First-principles data

YAl2N3 in P-3m1, No. 164
functional: LDA
unit cell volume (12 atoms): 146.3 Å³
volume per atom: 12.19 Å³

CuHg2InS4 in Cm, No. 8
functional: vdW-DF-C09
unit cell volume (Z = 2): 363.1 Å³

InTa3Bi5 in P6/mmm
functional: GGA-PBEsol
unit cell volume (Z = 1): 251.3 Å³

ErPdGa in Pnma, No. 62
functional: r²SCAN
unit cell volume (12 atoms): 228.2 Å³

BaAc2Pu3Te6 in C2/m
functional: r2SCAN+rVV10
unit cell volume: 842.9 Å³
number of formula units Z: 2

Pd4Pt2Ge3 in Amm2, No. 38
functional: HSE
unit cell volume (Z = 2): 271.8 Å³

Ba2BeBi2 in Ibam, No. 72
functional: r2SCAN+rVV10
unit cell volume: 709.0 Å³
number of formula units Z: 4

Y6Pd5Pt in Cmmm, No. 65
functional: r²SCAN
unit cell volume (Z = 2): 512.6 Å³

Cs2PbSb2 in Ibam
functional: vdW-DF-C09
unit cell volume (Z = 4): 933.6 Å³

InGaAl2N4 in C2/m, No. 12
functional: r²SCAN
unit cell volume: 154.7 Å³
number of formula units Z: 2

Cs3AuI2 in I4/mmm
functional: r²SCAN
unit cell volume (Z = 2): 671.9 Å³

δ′-Ti2N
functional: PET-OMat-S (machine-learned potential)
unit cell volume (Z = 4): 153.3 Å³

AuSn5Se4 in I4/mmm
functional: r2SCAN+rVV10
unit cell volume (Z = 2): 512.2 Å³

Sc4In2O9 in P-3c1, No. 165
functional: r²SCAN
unit cell volume: 360.9 Å³
number of formula units Z: 2
volume per atom: 12.03 Å³

NaBiPoI2 in R3m, No. 160
functional: optB86b-vdW
unit cell volume (hexagonal axes): 542.7 Å³
number of atoms in the cell: 15

BaSrTi2O6 in Fm-3m
functional: GGA-PBE
unit cell volume: 503.0 Å³
number of atoms in the cell: 40